PBE gives Cr2B2C (space group Cmcm) a cell volume (Z = 4) of 155.4 Å³ and a volume per atom of 7.770 Å³.
HSE06 predicts that Co2NiGa (space group P4/mmm) has a unit cell volume of 48.30 Å³ and a number of atoms in the cell of 4.
r2SCAN gives AlSbO4 (space group Cmmm) a unit cell volume (12 atoms) of 122.4 Å³.
PBEsol predicts that AlZr4N3 (space group P6_3/mmc) has a conventional cell volume (Z = 2) of 222.6 Å³.
r2SCAN predicts that SrO2 (space group I4/mmm) has a unit-cell volume (Z = 2) of 83.55 Å³.
PBE gives Ni3Zn (space group Pm-3m) a volume of the unit cell of 45.84 Å³ and a number of atoms in the cell of 4.
r2SCAN gives Pd6Si (space group Cmcm) a volume of the conventional unit cell of 413.3 Å³, a number of formula units Z of 4 and a volume per atom of 14.76 Å³.
r2SCAN+rVV10 predicts that Sn2OF5 (space group C2/m) has a cell volume V of 448.6 Å³, a number of formula units Z of 4 and a volume per atom of 14.02 Å³.
PET-OMat-S (machine-learned potential) predicts that MoAl5 (space group P6_322) has a cell volume V (Z = 2) of 184.5 Å³.
PBE predicts that ZrCoGa (space group Pnma) has a volume of the unit cell of 188.5 Å³ and a number of atoms in the cell of 12.
r2SCAN gives UCoGa5 (space group P4/mmm) a volume of the conventional unit cell of 116.7 Å³ and a number of atoms in the cell of 7.
r2SCAN predicts that Y3Ga2Sn2 (space group Immm) has a volume of the unit cell (14 atoms) of 347.5 Å³.
PET-OMat-S (machine-learned potential) gives Ti4SiCN2 (space group Pmm2) a unit cell volume (8 atoms) of 105.3 Å³.
r2SCAN gives RuSiO4 (space group P21) a volume of the conventional unit cell (48 atoms) of 540.0 Å³ and a volume per atom of 11.25 Å³.
PET-OMAD-S+D3(BJ) (machine-learned potential) predicts that ordered Cs2SnBr0.5Cl1.5I2 (space group C2/m) has a cell volume V of 1107 Å³ and a number of atoms in the cell of 28.
r2SCAN+rVV10 predicts that InSnTe2 (space group R-3m) has a unit cell volume (hexagonal axes, 12 atoms) of 367.6 Å³.
HSE06 gives MgB2O4 (space group I4/m) a unit cell volume (Z = 2) of 135.4 Å³.
PBEsol gives LaZnNiGe2 (space group I-4m2) a cell volume V of 176.9 Å³ and a number of formula units Z of 2.
r2SCAN predicts that NaNpGeO6 (space group P312) has a unit cell volume (9 atoms) of 119.2 Å³ and a volume per atom of 13.25 Å³.
SevenNet-l3i5 (machine-learned potential) predicts that HfWO4 (space group Cmmm) (remark: doubtful: it relaxed to a cell whose proportions differ from the given one's by over 8%) has a unit cell volume (12 atoms) of 150.6 Å³.
PBEsol predicts that GeSiO4 (space group Pc) has a volume of the conventional unit cell of 179.8 Å³, a number of formula units Z of 2 and a volume per atom of 14.99 Å³.
PBE gives Rh a conventional cell volume of 56.16 Å³ and a number of atoms in the cell of 4.
r2SCAN gives HgNb15N16 (space group Fmm2) a volume of the unit cell of 1389 Å³ and a number of formula units Z of 4.
r2SCAN gives Ti6CuAl5 (space group Cmmm) a unit cell volume of 381.8 Å³ and a number of atoms in the cell of 24.